cubic Fr2KGdAt6 (Fm-3m, #225) by r2SCAN + SOC -> m_L(Gd) with spins along the a direction 0.059 μ_B
PuGa4 (Imma) by r2SCAN -> max. atomic-sphere spin moment m_s 5.00 μ_B